ZrFeGe2 [P4/nmm] / r2SCAN + spin-orbit coupling / orbital moments (spins along c, Zr): -0.001 μB